Computed values

| Compound | Space group | Theory | ε2^inter(3 eV) | ε2^inter(5 eV) |
|---|---|---|---|---|
| GdNi3 | No. 166 | r2SCAN | 13 | 7.5 |